Calculated properties

Within r2SCAN+U shifted to the HSE06 gap, Li₃V₅O₈ (space group C2/m) is found to have an absorption threshold for vertical transitions at α = 10 μm⁻¹ of 1.20 eV. Within r2SCAN+rVV10 shifted to the HSE06 gap, Fr₂NaTlCl₆ (space group Fm3̄m) is found to have an absorption threshold for vertical transitions at α = 10 μm⁻¹ of 4.17 eV, a direct absorption coefficient at 589 nm of 0.00 per μm and an ideal solar cell efficiency for a 0.5 μm thick absorber with direct absorption only of 1.7 %.